Calculated properties

hafnium disulfide (R-3m), p-type transport by HSE06 + spin-orbit coupling → Seebeck coefficient at 900 K and a carrier concentration of 1e+18 cm⁻³ 714 uV/K, Seebeck coefficient at 900 K and a carrier concentration of 1e+19 cm⁻³ 516 uV/K, Seebeck coefficient at 900 K and a carrier concentration of 1e+20 cm⁻³ 318 uV/K, Seebeck coefficient at 900 K and a carrier concentration of 1e+21 cm⁻³ 133 uV/K
vanadium pentoxide (Cmcm), p-type transport by HSE06 + spin-orbit coupling → Seebeck coefficient at 900 K and a carrier concentration of 1e+18 cm⁻³ 868 uV/K, Seebeck coefficient at 900 K and a carrier concentration of 1e+19 cm⁻³ 670 uV/K, Seebeck coefficient at 900 K and a carrier concentration of 1e+20 cm⁻³ 472 uV/K, Seebeck coefficient at 900 K and a carrier concentration of 1e+21 cm⁻³ 272 uV/K